Computed values

Li₂MgCl₄ (space group Cmmm) / PET-MAD-S 1.6+D3(BJ) (machine-learned potential) / unit cell volume (14 atoms): 265.1 Å³
Sr2HfSnO6 (space group Fm-3m) / r²SCAN / unit cell volume (Z = 4): 545.3 Å³ / volume per atom: 13.63 Å³
C₄H₁₂N₄O₆ (space group C2/c) / r2SCAN+rVV10 / unit cell volume: 861.1 Å³ / number of atoms in the cell: 104
CaGa2S4 (space group I-4) / vdW-DF3-opt2 / unit cell volume (Z = 2): 314.0 Å³ / volume per atom: 22.43 Å³